Computed values

compound	space group	method	result
LaYInSn	Amm2	r²SCAN	real part of the dielectric function at 633 nm 7.6; imaginary relative permittivity (2nk) at 633 nm 18
Na2Pt3In	R-3m	r²SCAN	real part of the dielectric function at 633 nm -6.2; imaginary relative permittivity (2nk) at 633 nm 15
W2Si	Fddd	r²SCAN	imaginary relative permittivity (2nk) at 633 nm 23
Ca6RhAg2	P-62m	r²SCAN	real part of the dielectric function at 633 nm -7.8; imaginary relative permittivity (2nk) at 633 nm 10
Ca₂BiAs₂	No. 127	r2SCAN+rVV10	real part of the dielectric function at 633 nm -4.0; imaginary relative permittivity (2nk) at 633 nm 17
TiGe	Pnma	r²SCAN	real part of the dielectric function at 633 nm 0.54; imaginary relative permittivity (2nk) at 633 nm 19
Ni12GeB5	Immm	r²SCAN	real part of the dielectric function at 633 nm -6.8; imaginary relative permittivity (2nk) at 633 nm 21
FeB4	Immm	r²SCAN	real part of the dielectric function at 633 nm 13; imaginary relative permittivity (2nk) at 633 nm 9.9